Calculated properties

DFT (r2SCAN) run on B2 ScRh finished: phonon cutoff energy = 41 meV
DFT (r2SCAN) run on Zr₈ON₂ in C2/m, point defect V_N⁰, N-rich finished: formation energy without structural relaxation = 4.61 eV, change in total magnetic moment = 0.0 μB
r²SCAN+rVV10 run on Ba4AgHgSnSb in R3m, (11-20) surface finished: surface energy per unit area = 0.61 J m⁻²
DFT (r2SCAN) run on Sr2BaGa in P4mm (remark: without LO-TO splitting) finished: highest-frequency Γ mode without LO–TO splitting = 114 1/cm